Simulation summary

When the oxygen self-interstitial in brannerite-type zinc metavanadate is calculated with r²SCAN with HSE06 band edges, the PL FWHM (300 K, electron capture, initial charge +1) is 0.74 eV.